Task: estimate the r²SCAN result for Ru₃V₅ (space group Cmmm, no. 65).
Answer: conventional cell volume (Z = 2) 212.2 Å³

Task: estimate the r2SCAN+rVV10 result for As₂InRb₃ (space group Ibam, no. 72).
Answer: conventional cell volume 864.5 Å³, number of formula units Z 4 and volume per atom 36.02 Å³

Q: What does r2SCAN+rVV10 give for AgK₅O₂S (space group P4/mmm, no. 123)?
A: The conventional cell volume is 243.3 Å³ and the number of atoms in the cell is 9.

Q: What does PBEsol give for SeSn₄Te₃ (space group R3̄m, no. 166)?
A: The conventional cell volume (hexagonal axes) is 715.4 Å³ and the number of atoms in the cell is 24.

Q: What does r²SCAN give for M-type BaGa₁₂O₁₉?
A: The conventional cell volume is 670.7 Å³ and the number of atoms in the cell is 64.

Task: estimate the PBE result for Nb₂Se₆Zn (space group P4₂/mnm, no. 136).
Answer: conventional cell volume (18 atoms) 429.9 Å³

Task: estimate the r2SCAN+U result for BiFeO3 (space group Pm).
Answer: conventional cell volume 67.80 Å³ and number of atoms in the cell 5

Q: What does MACE-MPA-0 (machine-learned potential) give for Re2MoO9 (space group Cmmm)?
A: The conventional cell volume (24 atoms) is 366.2 Å³.